SCAN run on Ti2FeRe (P4/mmm) (remark: doubtful: it includes the strain energy of another functional's geometry) finished: TiRe–TiFe mixing energy (Pm-3m endmembers as reference) = 35.84 meV per atom